With HSE06 with spin–orbit coupling, we obtain for Cd2TeSe (space group P-4m2) an intrinsic electrical conductivity divided by the relaxation time at 600 K of 5.6e-05 ×10¹⁸ per Ω m s and an intrinsic electrical conductivity divided by the relaxation time at 900 K of 0.0041 ×10¹⁸ per Ω m s.

With MACE-MPA-0 (machine-learned potential), we obtain for Mo6NbTa5 (space group Immm) (-4.5% biaxial strain in (100), no Poisson relaxation) an energy relative to the unstrained structure of 146.0 meV per atom and a mean in-plane stress (negative in compression) of -34.73 GPa.

Calculations on Zr2NiRuSb2 (space group I-42d) with HSE06 with spin–orbit coupling yield an undoped a-axis Seebeck coefficient at 600 K of -135 uV/K, an undoped a-axis Seebeck coefficient at 900 K of -132 uV/K, a thermopower S (undoped, c direction, 600 K) of 188 uV/K and a thermopower S (undoped, c direction, 900 K) of 102 uV/K.

Calculations on PbMn7O12 (space group Im-3) with r2SCAN yield a density ρ of 6.38 g cm⁻³, an energy relative to the most stable decomposition products of 12 meV per atom, a cohesive energy of 4.96 eV per atom and a density of states at the Fermi level of 0.13 per eV per atom.

Calculations on C14H9CuNO5 (space group P21) with r²SCAN+rVV10 yield an abs(C_Q) for Cu of 48.1 MHz and a frequency of the uppermost Cu NQR line of 24.1 MHz.

With r²SCANh, we obtain for ScBiV2O8 (space group I-4m2) (remark: doubtful: it includes the strain energy of another functional's geometry) an energy of mixing ΔE_mix (reference states: BiVO4 and ScVO4, both in space group I41/amd) of 35.40 meV per atom.

With r²SCAN+U shifted to the HSE06 gap, we obtain for TiMoF6 (space group C2/m) a long-wavelength index of refraction of 1.51, an ε_∞ of 2.29, a RI at 589 nm of 1.53, a birefringence in the long-wavelength limit of 0.017, a Δn(589 nm) of 0.020 and a constringence of 39.

With r2SCAN, we obtain for Ag13(AsO4)3I4 (space group P21/m) a per-atom electron population of the occupied Ag(4d) states of 9.9, a barycentre of the filled part of the Ag 4d band referenced to the valence band edge E_v of -2.51 eV, a per-atom electron population of the occupied As(4s) states of 0.5, a barycentre of the filled part of the As 4s band referenced to the valence band edge E_v of -9.38 eV, a per-atom electron population of the occupied As(4p) states of 1.2 and a barycentre of the filled part of the As 4p band referenced to the valence band edge E_v of -5.72 eV.

Calculations on tetradymite-type Bi2Se2Te (-0.75% equibiaxial strain in (0001)) with LDA yield a frequency of the lowest Γ-point optical mode (negative values denote imaginary frequencies) of 46.17 cm^-1.

Calculations on Ir2MoGe3 (space group Pmc21) with r2SCAN yield a molybdenum electric field gradient (V_zz) of -2.49 ×10²¹ V/m², an abs(C_Q) for Mo of 1.33 MHz and a frequency of the uppermost Mo NQR line of 0.398 MHz.

Calculations on Al3In4MgBa2 (space group P-4m2) with r2SCAN yield an abs(C_Q) for Mg of 5.70 MHz and a frequency of the uppermost Mg NQR line of 1.71 MHz.

Calculations on a F dopant on an O site in alpha-cristobalite germanium(IV) oxide (space group P41212) with r²SCAN with HSE06 band edges yield a (+/-) defect level above the top of the valence band of 3.86 eV and a (+/-) defect level below the bottom of the conduction band of 1.59 eV.